Crystal & Symmetry & Method & Atomic volume [Å³ per atom] \\
\hline
W2V3MoCr2 & I4mm & HSE & 13.5 \\